| compound | space group | case | functional | remark | result | measured |
|---|---|---|---|---|---|---|
| Mg3ZnCd | Imm2, #44 | at 2 GPa | r2SCAN | - | maximum distance from Mg to its first-shell neighbors 3.323 Å; relative change in volume ΔV/V0 -3.744 % | - |
| Sr2Ni2Au | Immm, #71 | - | r2SCAN | - | μ_Ni 0.06 μB | - |
| RaSn2 | P-3m1 | - | r2SCAN | - | E_f -0.6 eV atom⁻¹ | - |
| TaOI2 | C2/m, #12 | - | r2SCAN+rVV10 shifted to the HSE06 gap | - | n(589 nm) for E ⊥ bc 2.67; refractive index for 589 nm light polarised parallel to the b-axis 2.69; refractive index for 589 nm light polarised parallel to the c-axis 3.25 | - |
| Sr2UMoO6 | P2_1/c, #14 | - | r2SCAN+U | - | effective density of states in the valence band at 300 K 1.3e+20 cm^-3; ΔE to next VB (same spin) 0.00 eV; energy spacing ΔE between the α- and β-spin valence-band tops 1.97 eV | - |
| ScHfGa4 | Immm, #71 | - | r2SCAN | - | worst-axis resistivity scaling figure of merit ρ0 × λ 30.7 ×10⁻¹⁶ Ω m² | - |
| novgorodovaite (Ca2(C2O4)Cl2·2H2O) | - | S dopant on an O site, Wyckoff 8j, x = 0.11, y = 0.32, z = 0.99, at equilibrium with the decomposition phases | r2SCAN with HSE06 band edges | further charges may be stable | formation energy ΔEf with the Fermi level at the center of the bandgap 1.98 eV | - |
| α-BeSO4 | - | - | r2SCAN | - | E_f -2.0 eV atom⁻¹ | formation enthalpy -1205 kJ/mol (298 K) |
| KTh2Se6 | Immm, #71 | - | r2SCAN+rVV10 | - | unscreened Drude plasma frequency ħω_p 3.97 eV; lowest of the three principal unscreened plasma energies 0.16 eV; lowest bulk plasmon energy 14.71 eV; onset of interband transitions 1.49 eV; solar absorptance αs (opaque) 63 % | - |
| YBi2O4I | P4/mmm, #123 | - | HSE06 | - | calculated minimum direct energy gap 2.68 eV; calculated band gap including spin-orbit coupling 1.74 eV; calculated min. direct gap (incl. SOC) 1.97 eV | - |
| amorphous GeO2 | - | Bi on Ge's site, mean over sites | r2SCAN | the same calculation in HSE06 failed its lab check; a learned potential made the glass | charge-state transition level (0/+) referenced to the VBM 1.15 eV; charge-state transition level (−/0) referenced to the VBM 1.70 eV; charge-state transition level (2−/−) referenced to the VBM 5.17 eV; charge-state transition level (−/+) referenced to the VBM 1.42 eV | - |
| dolomite-type BaTi(BO3)2 | R-3, #148 | - | DD-r2SCANH with spin-orbit coupling | - | calculated band-gap energy 5.6 eV | - |
| Ni3Si on Si(001), with segregated Zn | - | - | r2SCAN | - | interfacial energy γ 0.77 J/m^2 | - |
| Ti2SbS | R3m, #160 | neutral Sb self-interstitial, 52 atoms per supercell, pure elements as reference | r2SCAN+D3(BJ)-ATM | - | formation energy 5.8 eV | - |
| Sb2TeS2 | R3m, #160 | - | r2SCAN, of the electrons alone, at long wavelengths | - | refractive index anisotropy (Δn) 1.392; index of refraction 4.537 | - |
| tetragonal YSF | - | S self-interstitial | r2SCAN with HSE06 band edges | further charges may be stable | charge-state transition level (0/+) referenced to the VBM 0.82 eV; charge-state transition level (0/+) under the CBM 1.46 eV | - |
| MgPt7Sn2P2 | I4/mmm, #139 | - | r2SCAN | - | density of electronic states at εF 0.49 per eV per atom | - |
| CSe2 | Pa-3, #205 | at 2 GPa | GW (G0W0@PBE) | - | calculated band-gap energy 3.5 eV | - |
| NiPt4Cu3 | I4/mmm, #139 | - | r2SCAN | - | net magnetization 0.0 μB per atom | - |
| tetragonal BaO2 | I4/mmm, #139 | - | r2SCAN | - | vibrational Helmholtz energy A_vib at 50 K 46 meV per atom; vibrational Helmholtz energy A_vib at 100 K 43 meV per atom; vibrational Helmholtz energy A_vib at 200 K 26 meV per atom; vibrational Helmholtz energy A_vib at 298 K 0.0 meV per atom; vibrational Helmholtz energy A_vib at 600 K -121 meV per atom; vibrational Helmholtz energy A_vib at 1000 K -338 meV per atom | - |
| YPd5In2 | I4/mmm, #139 | - | r2SCAN | - | number of 5p electrons per indium atom in filled states 2.1; normalized first moment of the occupied In 5p projected density of states about EF -3.85 eV | - |
| BaCuSb | P-6m2, #187 | - | r2SCAN+rVV10 | - | barium electric field gradient (Vzz) -6.93 ×10²¹ V/m²; Ba-site field-gradient asymmetry parameter 0.00; magnitude of CQ(Ba) 39.6 MHz; highest NQR transition frequency for Ba 19.8 MHz; copper electric field gradient (Vzz) 9.70 ×10²¹ V/m²; Cu-site field-gradient asymmetry parameter 0.00 | - |
| Sr2CuAu2 | Immm, #71 | - | r2SCAN | - | density of electronic states at εF 0.46 per eV per atom | - |
| Sr3Ga2Si2 | Immm, #71 | - | r2SCAN | - | second-order elastic constant C44 30.4 GPa; second-order elastic constant C55 32.7 GPa; second-order elastic constant C66 39.8 GPa | - |
| Fe4IrCoSi2 | P-4m2, #115 | - | PBEsol | - | stiffness matrix element C13 221.1 GPa; stiffness matrix element C33 310.6 GPa; stiffness matrix element C44 138.3 GPa; maximum local spin moment 2.699 μB; VRH Poisson's ratio 0.333; longitudinal wave velocity of the polycrystalline aggregate 6.178 km s⁻¹ | - |
| C19H20O | Cmc2_1, #36 | Cl dopant on an O site, in equilibrium with the host's decomposition products | r2SCAN+rVV10 with HSE06 band edges | - | formation energy ΔEf with the Fermi level at the center of the bandgap 1.41 eV | - |
| CuCr3O8 | C2/m, #12 | - | r2SCAN+U | - | second-order elastic constant C11 129 GPa; second-order elastic constant C12 63.8 GPa; second-order elastic constant C13 27.8 GPa; second-order elastic constant C22 230 GPa; second-order elastic constant C23 58.6 GPa; second-order elastic constant C33 86.7 GPa | - |
| spinel MgFe2O4 | - | - | r2SCAN+U shifted to the HSE06 gap | - | direct-transition absorption onset at α = 10 × 10⁴ cm⁻¹ 3.90 eV; direct-transition absorption coefficient α(589 nm) 0.00 per μm; ideal solar cell efficiency for a 0.5 μm thick absorber with direct absorption only 2.9 % | - |
| K2Ga2Se3 | C2/m, #12 | - | r2SCAN+rVV10 | - | electron m* at 4° relative to the a axis 0.25 mₑ; electron effective mass along b 0.26 mₑ; electron effective mass at 4° from the normal to the ab plane 0.40 mₑ | - |
| Hf2PtAu3 | P4mm | - | r2SCAN | - | density of states at the Fermi energy including spin-orbit interaction 0.22 per eV per atom | - |
| Ca2MgFeO6 | C2/m | - | r2SCAN+U | - | density of electronic states at εF 0.41 per eV per atom | - |
| C8H7BaNO5 | P-1, #2 | - | r2SCAN+rVV10 | - | second-order elastic constant C45 -2.5 GPa; second-order elastic constant C46 8.8 GPa; second-order elastic constant C56 -2.3 GPa | - |